According to r²SCAN+rVV10 shifted to the HSE06 gap, Cs2Rh2NpS6 (C2/m) has a calculated optical absorption onset relative to Eg of 0.18 eV, an energy at which direct absorption first reaches 10 per micrometre of 2.70 eV, an optical absorption coefficient for vertical transitions at a wavelength of 589 nm of 0.00 per μm and a η_max of an ideal 0.5 μm thick solar cell (direct transitions only) of 15.0 %.

According to r²SCAN with HSE06 band edges, an O vacancy defect (Vac_O) in KNaSmTaO5 (P4/nmm) (site 8j at 0.02 0.02 0.67) (remark: further charges may be stable) has an emission bandwidth at 300 K for hole capture by a center of charge +1 of 0.82 eV.

According to DFT-r2SCAN, MoCrRuPt (Pmmm) has a 400–700 nm absorption cross section per volume of a sphere in water in the small-particle limit of 7.6 μm²/μm³ and a 700–1350 nm absorption cross section per volume of a sphere in water in the small-particle limit of 3.1 μm²/μm³.

At the r²SCAN+U+rVV10 shifted to the HSE06 gap level, TlVI4 (P-1) shows a calculated optical absorption onset relative to Eg of 0.29 eV, an energy at which direct absorption first reaches 10 per micrometre of 1.29 eV, an optical absorption coefficient for vertical transitions at a wavelength of 589 nm of 6.9 per μm and a η_max of an ideal 0.5 μm thick solar cell (direct transitions only) of 22.5 %.

According to HSEsol, a neutral N interstitial in Ta4W3Ru (Pmmm) (32-atom cell) has an average DOS within approximately ±0.4 eV of the Fermi level of 0.383 states/eV per atom.

According to DFT-r2SCAN, the 193Ir Mössbauer spectrum of MoRhIr6 (P-6m2) has a mean isomer shift δ with respect to metallic iridium of 0.31 mm/s.

According to DFT-r2SCAN, RbKNbF6 (P-31c) has a mean net atomic charge of Rb from Bader analysis of 0.93 e, a mean net atomic charge of K from Bader analysis of 0.92 e, a mean net atomic charge of Nb from Bader analysis of 2.71 e and a mean net atomic charge of F from Bader analysis of -0.76 e.

According to r²SCAN+U, MgFeCrO4 (Imma) (at 300 K) has a force from third-order IFCs as % of that from second-order IFCs at classical thermal displacements of 15, a percent 4-phonon contribution to τ⁻¹ of heat-carrying phonons of 3 and a wave-like tunneling share of κL in percent of 1.